1. ordered Al0.375Ga0.625Te0.25Se0.25S0.5 in P1, No. 1: DFT (PBEsol) (remark: doubtful) cell volume 411.3 Å³, number of atoms in the cell 16
2. HfRu2NbO8 in P2/m, No. 10: DFT (PBEsol) cell volume 134.7 Å³, number of atoms in the cell 12
3. Ca3Hf2Se7 in I4/mmm, No. 139: DFT (r2SCAN) cell volume 657.7 Å³, number of formula units Z 2
4. Ni3RhAl4 in Im-3m, No. 229: DFT (PBE) cell volume (16 atoms) 201.3 Å³
5. GaAlSb2 in P-4m2, No. 115: PET-OMAD-S (machine-learned potential) cell volume 115.3 Å³, number of formula units Z 1
6. AuHg in R-3m, No. 166: DFT (r2SCAN) cell volume (hexagonal axes) 118.5 Å³, number of atoms in the cell 6
7. NaSrHgBi in F-43m: DFT (LDA) cell volume 447.7 Å³, number of atoms in the cell 16
8. Ca2AgAu2 in Immm, No. 71: DFT (r2SCAN) cell volume (10 atoms) 234.7 Å³, volume per atom 23.47 Å³
9. Th5AsS4 in Immm, No. 71: DFT (r2SCAN) cell volume (Z = 2) 483.8 Å³, volume per atom 24.19 Å³
10. Be8Cd7ZnSn16P32 in P-4, No. 81: r2SCANh cell volume 1423 Å³, number of formula units Z 1, volume per atom 22.24 Å³
11. Ac3AlS6 in Cmc21, No. 36: r2SCAN+rVV10 cell volume (Z = 4) 1128 Å³
12. RbSn3As3 in Pnma, No. 62: r2SCAN+rVV10 cell volume (28 atoms) 838.6 Å³
13. Ir3AgCu2Al2 in Pmmm, No. 47: hybrid DFT (HSE06) cell volume 108.2 Å³, number of atoms in the cell 8
14. ScAl2CON in R-3m, No. 166: DFT (r2SCAN) cell volume (hexagonal axes) 400.3 Å³, number of atoms in the cell 36
15. Ca8La8Fe8Sn7SbO48 in P1: r2SCAN+U cell volume (Z = 1) 996.8 Å³, volume per atom 12.46 Å³
16. NbO2(OCN) in Pc: rev-vdW-DF2 cell volume (12 atoms) 180.4 Å³
17. HfFeIr2Co2Ga2 in P-4m2, No. 115: DFT (LDA) cell volume 103.9 Å³, number of formula units Z 1, volume per atom 12.98 Å³
18. SrRuCuSi2 in I-4m2: PET-OMat-S (machine-learned potential) cell volume (Z = 2) 179.2 Å³
19. Si3Ge2Sn in I-4m2, No. 119: r2SCAN+rVV10 cell volume (12 atoms) 274.8 Å³
20. InGa in Pm-3m, No. 221: DFT (PBEsol) cell volume 43.94 Å³, number of formula units Z 1, volume per atom 21.97 Å³
21. NiMn31N32 in I4/mmm: DFT (r2SCAN) cell volume (Z = 2) 1172 Å³
22. TaMoN2 in P321, No. 150: HSEsol+SOC cell volume 129.1 Å³, number of atoms in the cell 12, volume per atom 10.76 Å³
23. CoSbSe in P2/m: DFT (LDA) cell volume 106.8 Å³, number of formula units Z 2
24. GaY2N3 in P3m1: PET-OMAD-S (machine-learned potential) cell volume 94.35 Å³, number of atoms in the cell 6, volume per atom 15.72 Å³